Simulation summary

We ran r2SCAN+rVV10 on AgBi2SbS5 [Cmc21] and found that its computed minimum vertical band gap in the presence of SOC is 0.59 eV.
When Ga2Au2Ni3 [R-3m] is calculated with HSE, the θD^el is 216.9 K.